First-principles data

- tetragonal K$_5$NpO$_4$(O$_2$)$_2$ (No. 82): r²SCAN shifted to the HSE06 gap with spin–orbit coupling refractive index at 589 nm (across c) 1.90, refractive index at 589 nm (along c) 2.22
- trigonal FrBiMnCl$_6$ (No. 149): r²SCAN+U+rVV10 shifted to the HSE06 gap refractive index at 589 nm (across c) 1.83, refractive index at 589 nm (along c) 1.80
- monoclinic K$_3$Fe$_2$(PO$_4$)$_3$ (No. 15): r²SCAN+U shifted to the HSE06 gap refractive index at 589 nm (along b) 1.69, refractive index at 589 nm (at 24° from c) 1.70, refractive index at 589 nm (at 52° from a) 1.73
- C25H28N2O12S2 (P1): r²SCAN+rVV10 shifted to the HSE06 gap refractive index at 589 nm (at 26° from a) 1.54, refractive index at 589 nm (at 41° from b) 1.80, refractive index at 589 nm (at 47° from c) 2.09
- rhombohedral KYTe$_2$ (No. 166): r²SCAN+rVV10 shifted to the HSE06 gap refractive index at 589 nm (across c) 2.79, refractive index at 589 nm (along c) 2.53
- orthorhombic BaAu$_2$SiTe$_4$ (No. 23): r²SCAN+rVV10 shifted to the HSE06 gap refractive index at 589 nm (along a) 3.88, refractive index at 589 nm (along b) 3.45, refractive index at 589 nm (along c) 3.23
- MgFeCrO4 (P4122): r²SCAN+U shifted to the HSE06 gap refractive index at 589 nm (across c) 2.17, refractive index at 589 nm (along c) 2.16
- triclinic C$_{16}$H$_{13}$FO$_2$S (No. 2): r²SCAN+rVV10 shifted to the HSE06 gap refractive index at 589 nm (at 22° from a) 1.60, refractive index at 589 nm (at 35° from b) 1.94, refractive index at 589 nm (at 23° from c) 2.26